{"formula": "tetragonal Au1 Ir1 Y2", "sg": "P4/mmm", "xc": "r²SCAN", "average Y Bader charge [e]": 1.71, "average Ir Bader charge [e]": -1.93, "average Au Bader charge [e]": -1.50}
{"formula": "triclinic C13H18N8", "sg": "P-1", "xc": "r2SCAN+rVV10", "electron effective mass at 12° from the a axis [mₑ]": 1.4, "effective mass of electrons at an angle of 6° to the crystallographic b axis [mₑ]": 3.8, "me* (5° from c*) [mₑ]": 24}
{"formula": "trigonal Br6 Mg2 Mn1", "sg": "P-31m", "xc": "r2SCAN+U+rVV10", "theoretical band gap [eV]": 4.3}
{"formula": "triclinic Ca1 Mg7 O32 S7 W1", "sg": "P1", "xc": "r2SCAN0", "density [g cm⁻³]": 3.40, "energy relative to the most stable decomposition products [meV per atom]": 31}